Computed values

tetragonal KCuCl3 (potassium copper trichloride) in P42/mbc; r²SCAN+U; maximal altermagnetic spin-splitting energy: 0.08 eV; avg. altermagnetic splitting ΔE_avg: 0.010 eV; altermagnetic (AM) stabilisation energy ΔE = min(E_non-AM) − min(E_AM): 0.0 meV per magnetic atom